RuCu3Al8 (C222) was studied in PBEsol, where its unit cell volume (24 atoms) equals 356.1 Å³.